First-principles data

| Formula | Functional | Result |
|---|---|---|
| GaN/AlGaN (Al content 12.5%) heterojunction grown on AlN(0001) | HSE06 + SOC | electron barrier from the first layer into the second 0.146 eV; theoretical first layer's gap 3.325 eV; theoretical second layer's gap 3.584 eV |
| SiGe (Ge content 65.625%)/Ge heterojunction grown on Si₀.₃₄₃₇₅Ge₀.₆₅₆₂₅(001) | HSE06 + SOC | electron barrier from the first layer into the second 0.112 eV; hole barrier from the first layer into the second -0.352 eV; theoretical first layer's gap 0.937 eV; theoretical second layer's gap 0.697 eV |
| In₀.₇₅Al₀.₂₅As₀.₉₃₇₅P₀.₀₆₂₅/InAlAs (In content 43.75%) heterojunction grown on InP(001) | HSE06 + SOC | electron barrier from the first layer into the second 0.400 eV; hole barrier from the first layer into the second 0.192 eV; theoretical first layer's gap 0.936 eV; theoretical second layer's gap 1.528 eV |
| In0.125Al0.875P/In0.0625Ga0.9375P on In0.0625Ga0.9375P(001) | HSE06 + SOC | electron barrier from the first layer into the second 0.512 eV; hole barrier from the first layer into the second -0.444 eV; theoretical first layer's gap 2.141 eV; theoretical second layer's gap 2.208 eV |